| crystal | space group | case | method | remark | result | lab value |
|---|---|---|---|---|---|---|
| Ti₆SiBi₂ | P-62m | - | DFT (r2SCAN) | - | states at the Fermi level per eV per atom of its element (Ti 3d) 0.88; states at the Fermi level per eV per atom of its element (Si 3p) 0.078; states at the Fermi level per eV per atom of its element (Bi 6s) 0.003; states at the Fermi level per eV per atom of its element (Bi 6p) 0.047 | - |
| AlSiTe3 | C2/m | - | rVV10 | - | energy of formation -0.22 eV per atom | - |
| ZrTi2In5 | I4/mmm | - | DFT-PBEsol | - | density of states within about 0.2 eV of the Fermi level 0.533 states/eV per atom; shear modulus (Hill average) 57.26 GPa; Young's modulus (Hill average) 143.6 GPa; elastic constant C11 157.1 GPa; elastic constant C12 74.72 GPa; elastic constant C13 62.93 GPa | - |
| ScAl₂N₃ | Imm2 | - | PET-OMAD-S (machine-learned potential) | - | lowest optical phonon at the zone centre (negative if imaginary) 204.1 cm⁻¹; mean lattice thermal conductivity at 300 K 79.75 W/(m K); mean lattice thermal conductivity at 300 K with a single isotope of each element 79.81 W/(m K) | - |
| chalcopyrite CdGeAs₂ | - | - | GW (G0W0 from HSE06) | - | calculated band gap 0.62 eV | band gap 0.54 eV (chalcopyrite) |
| K2BaRhO4 | I-4m2 | - | DFT (r2SCAN) | - | electrons per atom (filled shells, O 2p) 5.0; band centre from the valence band top (filled shells, O 2p) -2.14 eV | - |
| Mg₃ZnSe₄ | Amm2 | +1% biaxial strain in the (010) plane | DFT (r2SCAN) | - | lowest optical phonon at the zone centre (negative if imaginary) 27.06 cm⁻¹; mean electronic relative permittivity 4.516; long-wavelength refractive index (mean over directions) 2.125 | - |
| Ca₂IrCuGa | Imm2 | - | DFT (r2SCAN) | - | unscreened plasma energy of free electrons 4.34 eV; least unscreened plasma energy over polarisations 2.77 eV; lowest plasmon 11.85 eV; sunlight absorbed by an opaque piece 43 %; daylight through a 10 nm film 36 %; width of hyperbolic range 0.00 eV | - |
| YRu₂Zn₂B | P4/mmm | - | DFT (r2SCAN) | - | width of hyperbolic range 0.00 eV; mean interband ε2 from 800 to 2500 nm 27 | - |
| NiO | P3m1 | - | DFT-PBEsol | - | density of states within about 0.2 eV of the Fermi level 0.973 states/eV per atom; spin polarisation near the Fermi level -37.53 %; largest spin moment on one atom 1.352 μB | NiO (Fm-3m): ordered moment 1.77 μB (for Ni) |
| CrVO3 | R3c | at 300 K | r2SCAN+U | - | cubic forces at classical thermal displacements percent of harmonic 14; four phonon percent of heat carrying phonons scattering 2; tunnelling percent of conductivity 1 | - |
| Ca₃NiSi₃ | C2/m | - | DFT (r2SCAN) | - | elastic constant (C11) 75.8 GPa; elastic constant (C12) 48.0 GPa; elastic constant (C13) 17.3 GPa; elastic constant (C22) 120 GPa; elastic constant (C23) 49.5 GPa; elastic constant (C33) 121 GPa | - |
| Cu₂CoB₂O₆ | P2₁/c | - | r2SCANh | the magnetic order is undecided | net moment 0.00 μB per atom | - |
| Sc₃MgCo₄Si₄ | Pm | - | DFT (r2SCAN) | - | density 4.92 g/cm³; cohesive energy 4.95 eV/atom; states at Fermi level 0.272 per eV per atom | - |
| Rh₆ZnP₄ | P-6m2 | - | DFT (r2SCAN) | - | nearest neighbours (Rh–P) 2.27 Å; nearest neighbours (Rh–Zn) 2.78 Å | - |
| Rb3Tb2TmTe6 | C2/m | - | r2SCAN+rVV10 | 4f levels left out | energy above hull 0.0 meV/atom; density 5.72 g/cm³ | - |
| LiLaZn12 | Fm-3c | - | DFT (r2SCAN) | - | bulk modulus 89 GPa | - |
| Zr₂Se₃ | Cc | - | DFT (r2SCAN) | - | states at the Fermi level 0.50 per eV per atom | - |
| CeTcMnSi2 | I-4m2 | - | DFT (r2SCAN) | - | states at the Fermi level per eV per atom of its element (Ce 5d) 0.36; states at the Fermi level per eV per atom of its element (Ce 4f) 0.97; states at the Fermi level per eV per atom of its element (Tc 4d) 0.87; states at the Fermi level per eV per atom of its element (Mn 3d) 0.30; states at the Fermi level per eV per atom of its element (Si 3p) 0.10 | - |
| ZnCoF₆ (01-12) | R-3 | F-terminated, with 2 F beneath, from the bulk band edges | r2SCAN+U | - | surface ionization energy 10.05 eV | - |
| Ca₂Zn₂Ga | Immm | - | DFT (r2SCAN) | - | electrons per atom (filled shells, Zn 3d) 10; band centre from the Fermi level (filled shells, Zn 3d) -7.52 eV; electrons per atom (filled shells, Ga 4s) 1.6; band centre from the Fermi level (filled shells, Ga 4s) -6.40 eV; electrons per atom (filled shells, Ga 4p) 3.7; band centre from the Fermi level (filled shells, Ga 4p) -2.14 eV | - |
| Ca2NdRuO6 | Fm-3m | - | SOGGA11 | doubtful | net moment 0.07 μB per atom | - |
| Li2CaZnSb2 | P-4m2 | - | DFT-PBEsol | - | hole mass (harmonic mean over directions) 0.281 m_e; shear modulus (Hill average) 16.11 GPa; Young's modulus (Hill average) 42.25 GPa; elastic constant C11 64.87 GPa; elastic constant C12 20.24 GPa | - |
| K2Ca4Si8O21 | P-1 | - | DFT (r2SCAN) | - | energy above hull 0.0 meV/atom; cohesive energy 6.16 eV/atom; density 2.76 g/cm³ | - |